r2SCAN run on Y2Zn7In (P-4m2) finished: unscreened Drude plasma frequency ħω_p = 5.81 eV, lowest principal unscreened plasma frequency = 5.41 eV, ħω of the lowest plasmon = 12.79 eV, LSPR quality factor −ε′/ε″ (λ = 633 nm) = 0.20, solar energy absorption of an opaque layer = 36 %, visible light transmission (VLT) through a 10 nm film = 34 %
r2SCAN run on Pd3AuSn2 (Pmc21) finished: unscreened Drude plasma frequency ħω_p = 5.44 eV, lowest principal unscreened plasma frequency = 4.78 eV, ħω of the lowest plasmon = 11.66 eV, LSPR quality factor −ε′/ε″ (λ = 633 nm) = 0.47, solar energy absorption of an opaque layer = 36 %, visible light transmission (VLT) through a 10 nm film = 33 %
r2SCAN run on BaCuAg (I-4m2) finished: unscreened Drude plasma frequency ħω_p = 3.47 eV, lowest principal unscreened plasma frequency = 3.05 eV, ħω of the lowest plasmon = 7.36 eV, LSPR quality factor −ε′/ε″ (λ = 633 nm) = 0.73, solar energy absorption of an opaque layer = 41 %, visible light transmission (VLT) through a 10 nm film = 41 %
r2SCAN run on Hf2Ni2Ir (P4/mbm) finished: unscreened Drude plasma frequency ħω_p = 3.88 eV, lowest principal unscreened plasma frequency = 3.56 eV, ħω of the lowest plasmon = 14.39 eV, LSPR quality factor −ε′/ε″ (λ = 633 nm) = 0.22, solar energy absorption of an opaque layer = 41 %, visible light transmission (VLT) through a 10 nm film = 29 %
r2SCAN run on RhPdCuAl (F-43m) finished: unscreened Drude plasma frequency ħω_p = 5.21 eV, ħω of the lowest plasmon = 17.61 eV, LSPR quality factor −ε′/ε″ (λ = 633 nm) = 0.06, solar energy absorption of an opaque layer = 41 %, visible light transmission (VLT) through a 10 nm film = 24 %, mean imaginary part of the interband dielectric function from 800 to 2500 nm = 24
r2SCAN run on HfPt6In (P4/mmm) finished: unscreened Drude plasma frequency ħω_p = 3.64 eV, lowest principal unscreened plasma frequency = 3.54 eV, ħω of the lowest plasmon = 20.91 eV, solar energy absorption of an opaque layer = 42 %, visible light transmission (VLT) through a 10 nm film = 14 %, width of the photon-energy range with hyperbolic dispersion = 0.00 eV
r2SCAN run on ScCo2B2C (I4/mmm) finished: unscreened Drude plasma frequency ħω_p = 3.04 eV, lowest principal unscreened plasma frequency = 1.98 eV, ħω of the lowest plasmon = 20.03 eV, LSPR quality factor −ε′/ε″ (λ = 633 nm) = 0.04, solar energy absorption of an opaque layer = 42 %, visible light transmission (VLT) through a 10 nm film = 21 %
r2SCAN run on Y2Ru3Ge (R-3m) finished: unscreened Drude plasma frequency ħω_p = 3.68 eV, lowest principal unscreened plasma frequency = 3.55 eV, ħω of the lowest plasmon = 15.41 eV, LSPR quality factor −ε′/ε″ (λ = 633 nm) = 0.39, solar energy absorption of an opaque layer = 36 %, visible light transmission (VLT) through a 10 nm film = 24 %
r2SCAN run on Sc2WSi2 (P4/mbm) finished: unscreened Drude plasma frequency ħω_p = 3.08 eV, lowest principal unscreened plasma frequency = 3.03 eV, ħω of the lowest plasmon = 18.05 eV, solar energy absorption of an opaque layer = 49 %, visible light transmission (VLT) through a 10 nm film = 25 %, width of the photon-energy range with hyperbolic dispersion = 0.00 eV
r2SCAN run on YMg2Ga3 (P-3m1) finished: unscreened Drude plasma frequency ħω_p = 6.57 eV, lowest principal unscreened plasma frequency = 6.20 eV, ħω of the lowest plasmon = 13.21 eV, LSPR quality factor −ε′/ε″ (λ = 633 nm) = 0.38, solar energy absorption of an opaque layer = 28 %, visible light transmission (VLT) through a 10 nm film = 18 %
r2SCAN run on ScPd2Zn3 (P6/mmm) finished: unscreened Drude plasma frequency ħω_p = 6.09 eV, lowest principal unscreened plasma frequency = 5.41 eV, ħω of the lowest plasmon = 11.86 eV, LSPR quality factor −ε′/ε″ (λ = 633 nm) = 0.58, solar energy absorption of an opaque layer = 35 %, visible light transmission (VLT) through a 10 nm film = 40 %
r2SCAN run on Ag2In2Bi (P4/mbm) finished: unscreened Drude plasma frequency ħω_p = 6.46 eV, lowest principal unscreened plasma frequency = 6.01 eV, ħω of the lowest plasmon = 10.33 eV, LSPR quality factor −ε′/ε″ (λ = 633 nm) = 1.1, solar energy absorption of an opaque layer = 19 %, visible light transmission (VLT) through a 10 nm film = 15 %